First-principles data

We ran r2SCAN on HfZr5 (space group No. 189) and found that its hull distance is 27 meV per atom, its cohesive energy (E_coh) is 5.79 eV per atom, its N(E_F) is 0.75 per eV per atom, its band value of the electronic specific heat coefficient is 10.62 mJ/(mol K²), its mass density is 7.53 g/cc and its SOC-corrected formation energy is 0.011 eV per atom.

When Nb2TiGe2 (space group P4/mbm) is calculated with PBEsol+DMFT, the Sommerfeld constant is 3.955 mJ/(mol K²).

We ran r2SCAN on Ti3TcRh2 (space group No. 123) and found that its hull distance is 5 meV per atom, its cohesive energy (E_coh) is 6.00 eV per atom, its N(E_F) is 0.59 per eV per atom, its band value of the electronic specific heat coefficient is 8.40 mJ/(mol K²) and its mass density is 8.41 g/cc.

We ran LDA on rock-salt RbH (space group Fm-3m) (remark: doubtful) and found that its average linear thermal expansion coefficient at 300 K is 29.12 ppm/K, its mode-averaged Grüneisen parameter at T = 300 K is 0.995, its constant-pressure heat capacity (Cp) at 300 K is 38.90 J/(mol K) and its S(298.15 K) is 60.64 J/(mol K).

When CrMn5Ru2 (space group No. 5) is calculated with r2SCAN, the hull distance is 46 meV per atom, the cohesive energy (E_coh) is 4.14 eV per atom, the N(E_F) is 0.57 per eV per atom, the band value of the electronic specific heat coefficient is 10.72 mJ/(mol K²) and the mass density is 8.00 g/cc.

When HfVMo2N4 (space group No. 156) (-1% biaxial strain in the (0001) plane) is calculated with PBEsol+DMFT, the Sommerfeld constant is 15.024 mJ/(mol K²).

When RbGaSbH (space group P3m1) is calculated with r2SCAN+rVV10, the heat capacity at 50 K and constant volume is 38.4 J/(mol K), the heat capacity at 100 K and constant volume is 59.2 J/(mol K), the heat capacity at 200 K and constant volume is 72.4 J/(mol K), the heat capacity at 298 K and constant volume is 79.2 J/(mol K), the heat capacity at 600 K and constant volume is 89.6 J/(mol K) and the heat capacity at 1000 K and constant volume is 95.2 J/(mol K).

We ran r2SCAN on NdAuAs2 (space group No. 62) (remark: 4f levels left out) and found that its hull distance is 42 meV per atom, its N(E_F) is 0.11 per eV per atom, its band value of the electronic specific heat coefficient is 1.08 mJ/(mol K²), its mass density is 9.29 g/cc and its SOC-corrected formation energy is -0.866 eV per atom.

When Li6GeBr8 (space group No. 225) is calculated with r2SCAN, the S_vib(50 K) is 90 J/(mol K), the S_vib(100 K) is 243 J/(mol K), the S_vib(200 K) is 460 J/(mol K), the S_vib(298 K) is 602 J/(mol K), the S_vib(600 K) is 856 J/(mol K) and the S_vib(1000 K) is 1047 J/(mol K).

When Ce2WC2 (space group No. 136) is calculated with r2SCAN, the hull distance is 0.0 meV per atom, the cohesive energy (E_coh) is 6.57 eV per atom, the N(E_F) is 1.00 per eV per atom, the band value of the electronic specific heat coefficient is 11.75 mJ/(mol K²), the mass density is 9.65 g/cc and the SOC-corrected formation energy is -0.342 eV per atom.

When Pd-substituted Cu6Sn5 (6 of 12 Cu sites) is calculated with r2SCAN, the (V_compound − V_elements)/V_elements is -6.35 %, the formation enthalpy is -0.3315 eV/atom and the energy above competing phases is 0.0019 eV/atom.

We ran PBEsol+DMFT on Rh2Ni3 (space group Immm) (-1% biaxial strain in the (100) plane) and found that its Sommerfeld constant is 35.135 mJ/(mol K²).

When Zr2RhPd (space group No. 38) is calculated with r2SCAN, the hull distance is 0.0 meV per atom, the cohesive energy (E_coh) is 6.01 eV per atom, the N(E_F) is 0.77 per eV per atom, the band value of the electronic specific heat coefficient is 7.28 mJ/(mol K²) and the mass density is 8.78 g/cc.

We ran r2SCAN on In-substituted Ni2Ga (4 of 8 Ga sites) (remark: it fails the test of stability) and found that its (V_compound − V_elements)/V_elements is -15.0 %, its formation enthalpy is -0.192 eV/atom and its energy above competing phases is 0.067 eV/atom.

We ran r2SCAN, quasi-harmonic to first order, at constant pressure, with the electrons' part, if any on magnesium orthosilicate (Mg2SiO4) (space group No. 122) and found that its r2SCAN isobaric heat capacity at 300 K is 116.9 J/(mol K). As measured, Mg2SiO4 (forsterite, Pnma) has a heat capacity of 118 J/(mol K) (presumably 298 K).

We ran a learned potential, harmonic, at constant volume, on a structure that the potential relaxed and DFT didn't on Be2SiON2 (space group No. 36) and found that its harmonic heat capacity at 298 K by a learned potential is 75.0 J/(mol K).

When TaPt2Cu2 (space group No. 12) is calculated with r2SCAN, the hull distance is 63 meV per atom, the cohesive energy (E_coh) is 5.87 eV per atom, the N(E_F) is 0.24 per eV per atom, the band value of the electronic specific heat coefficient is 2.80 mJ/(mol K²), the mass density is 16.27 g/cc and the SOC-corrected formation energy is -0.440 eV per atom.

We ran r2SCAN on Sc2PdAl (space group P4/mmm) and found that its hull distance is 19 meV per atom, its cohesive energy (E_coh) is 4.63 eV per atom, its N(E_F) is 0.40 per eV per atom, its band value of the electronic specific heat coefficient is 3.80 mJ/(mol K²) and its mass density is 4.99 g/cc.

When InSi23 (space group Pm-3n) is calculated with r2SCAN, the hull distance is 118 meV per atom, the cohesive energy (E_coh) is 4.46 eV per atom, the N(E_F) is 0.19 per eV per atom, the band value of the electronic specific heat coefficient is 10.8 mJ/(mol K²) and the mass density is 2.37 g/cc.

When Co3Ir5 (space group C2/c) is calculated with r2SCAN, the hull distance is 42 meV per atom, the cohesive energy (E_coh) is 6.18 eV per atom, the N(E_F) is 0.89 per eV per atom, the band value of the electronic specific heat coefficient is 16.80 mJ/(mol K²), the mass density is 17.97 g/cc and the SOC-corrected formation energy is 0.036 eV per atom.

When Ru2Rh3 (space group No. 12) is calculated with r2SCAN, the hull distance is 44 meV per atom, the cohesive energy (E_coh) is 5.75 eV per atom, the N(E_F) is 1.08 per eV per atom, the band value of the electronic specific heat coefficient is 12.65 mJ/(mol K²) and the mass density is 12.45 g/cc.

We ran r2SCAN on Sc4Ru3Al (space group R-3m) and found that its hull distance is 3 meV per atom, its cohesive energy (E_coh) is 5.44 eV per atom, its N(E_F) is 0.49 per eV per atom, its band value of the electronic specific heat coefficient is 9.28 mJ/(mol K²) and its mass density is 6.26 g/cc.

We ran PBEsol+DMFT on AlCoRuNi (space group Pmmm) and found that its Sommerfeld constant is 77.44 mJ/(mol K²).

We ran r2SCAN on Zn2SnO4 (space group Cmmm) and found that its heat capacity at 50 K and constant volume is 24.5 J/(mol K), its heat capacity at 100 K and constant volume is 60.2 J/(mol K), its heat capacity at 200 K and constant volume is 109.2 J/(mol K), its heat capacity at 298 K and constant volume is 135.8 J/(mol K), its heat capacity at 600 K and constant volume is 163.1 J/(mol K) and its heat capacity at 1000 K and constant volume is 170.1 J/(mol K).